Computed values

At the DFT-r2SCAN level, B₅Ba₂LiO₁₀ (space group P2₁/m, #11) (T = 300 K) shows an intragrain lattice thermal conductivity along a for a grain size of 100 nm of 2.7 W/(m·K), a lattice thermal conductivity along the b axis within a single 100 nm grain of 1.0 W/(m·K) and a lattice thermal conductivity along the c axis within a single 100 nm grain of 1.3 W/(m·K).
At the r2SCAN+U level, KTl2PuBr6 (space group P21/c) shows a Pu 5f PDOS per atom integrated over occupied states of 5.2, a centroid of the occupied Pu 5f PDOS (E_VBM = 0) of -0.56 eV, a Br 4p PDOS per atom integrated over occupied states of 5.4 and a centroid of the occupied Br 4p PDOS (E_VBM = 0) of -1.93 eV.
According to r2SCAN+rVV10 with HSE06 band edges, P4/nmm LaOBr(001) on P21/m TiS3(001) has a VBO (LaOBr − TiS₃) of -1.80 eV and a CBO (LaOBr − TiS₃) of 2.14 eV.
At the Boltzmann equation in r2SCAN level, AsCdLaO (space group P4/nmm, #129) shows a relative coherence contribution to the lattice thermal conductivity at 300 K (BTE, r2SCAN) of 3.58 %, a max/min LTC anisotropy at 300 K (DFT-r2SCAN + BTE) of 2.06, a lattice thermal conductivity along the least conductive direction at 300 K (BTE, r2SCAN) of 2.19 W/(m·K), a mean relative spectral width of the phonon modes at 300 K from Boltzmann transport theory at the r²SCAN level of 2.71 % and an isotropic average of the lattice thermal conductivity tensor at 300 K (Boltzmann transport, r2SCAN meta-GGA) of 3.75 W/(m·K).
According to DFT-HSE06, Sr3Co2O6 (space group C2/m) has a theoretical minimum direct band gap of 2.79 eV.
According to DFT-r2SCAN, double perovskite strontium yttrium ruthenate has a nearest-neighbour bond length d(Ru–O) of 1.96 Å, a nearest-neighbour bond length d(Y–O) of 2.22 Å and a nearest-neighbour bond length d(Sr–O) of 2.53 Å.
At the DFT-r2SCAN level, the 193Ir Mössbauer spectrum of NdIrSi3 (space group I4mm) shows an Ir Mössbauer isomer shift with respect to iridium metal of 0.68 mm/s.
According to DFT-r2SCAN, the (100) surface of rock-salt ScSe (space group Fm-3m) (ending in ScSe over ScSe) has a vacuum work function of 3.11 eV.
According to r2SCAN+U, Co₂O₁₄P₄Si (space group C2/c, #15) has a rigidity modulus of 47.7 GPa, a modulus of elasticity of 118 GPa, a Poisson's ratio of 0.23, a crystallographic density D_x of 3.27 g/cc, a bulk modulus B of 70.8 GPa and an elastic anisotropy index Aᵁ of 0.31.
At the DFT (LDA) level, mercury replacing aluminum (Hg_{Al}) in AlMg₆Zn (space group P6̄m2, #187) (substitution level 1/6) (remark: doubtful: it includes the strain energy of another functional's geometry) shows a substitutional energy of -1.03 eV.
According to DFT-HSE06, germanium replacing aluminum next to zirconium replacing aluminum (Ge_{Al}–Zr_{Al}) in α-aluminum(III) oxide (space group R3̄c, #167) (remark: some electrons of Ge_Al–Zr_Al(-3) may be the host's own) has an E_bind (positive = bound) for (Ge_{Al}–Zr_{Al})′′′ formed from Ge_{Al}′′ + Zr_{Al}′ of 1.25 eV.
According to r2SCAN+DMFT at 600 K with a fixed double counting, paramagnetic, FeV (space group Pm3̄m, #221) has a paramagnetic DMFT band gap of 0.0 eV, a highest DMFT-calculated instantaneous local moment along the quantization axis of 1.88 μB and a largest dynamically screened local magnetic moment along a single axis in the paramagnetic phase (DMFT) of 0.82 μB.
At the r2SCAN+U level, C₂MnO₆Zn (space group R3̄, #148) (T = 300 K) shows a κ_lat of 5.4 W/(m·K), a lattice contribution to thermal conductivity in the isotopically pure limit of 5.4 W/(m·K), a lattice thermal conductivity at a grain size of 100 nm of 4.2 W/(m·K), a phononic thermal diffusivity of 2.0 mm²/s, a C_V per unit volume of 2.65 MJ/(m³ K) and a heat-capacity-weighted mean anharmonic linewidth relative to frequency (%) of 2.1.
According to Boltzmann equation in PET-MAD, on a structure that the potential relaxed and DFT didn't, ordered ZnSe₀.₅S₀.₅ (space group I4̄2d, #122) (temperature: 300) has a fractional contribution of the wave-like channel to κ_ph at T = 300 K from the BTE using a machine-learning potential (MLP) of 1.00 %, a fraction of the scattering of heat-carrying phonons arising from four-phonon (4ph) processes at 300 K in a Boltzmann transport calculation with a machine learning interatomic potential (MLIP) of 15.0 %, a phonon mean free path at 50% cumulative lattice thermal conductivity at 300 K (BTE, machine-learning potential) of 262.5 nm, a κ_L along a at 300 K (MLIP, BTE) of 19.41 W/(m·K), a κ_lat along the b axis at 300 K from the phonon Boltzmann equation with a machine-learned potential of 19.41 W/(m·K) and a κ_L,c(300 K) from MLIP + phonon BTE of 19.19 W/(m·K).
According to r2SCAN+rVV10, AgRb₂Sb (space group Cmcm, #63) (T = 300 K) has an intragrain lattice thermal conductivity along a for a grain size of 100 nm of 0.75 W/(m·K), a lattice thermal conductivity along the b axis within a single 100 nm grain of 0.51 W/(m·K) and a lattice thermal conductivity along the c axis within a single 100 nm grain of 0.66 W/(m·K).
At the r2SCAN+rVV10 level, La6IrSb2 (space group P-62m) shows a DOS at the Fermi level (SOC included) of 0.81 per eV per atom.